formula, symmetry, method, unit-cell volume [Å³], number of atoms in the cell, volume per atom [Å³]
ordered Hf0.5Zr0.5B2, Pmmm, DFT (PBEsol), 59.43, 6, 9.904